Computed values

With hybrid DFT (HSE06), we obtain for a Ga_Sn-N_O pair in rutile SnO2 (P4_2/mnm, no. 136) (remark: Ga_Sn–N_O(+4) may not be converged; N_O(+4) may not be converged; the host may rearrange around N_O(+4)) a pair binding energy for (Ga_Sn-N_O)^+4 formed from Ga_Sn^0 + N_O^+4 (> 0 is attractive) of 4.48 eV.